r2SCAN+rVV10 predicts that MgAl<sub>2</sub>Te<sub>4</sub> in P-42m has a net moment per formula unit of 0.00 μB.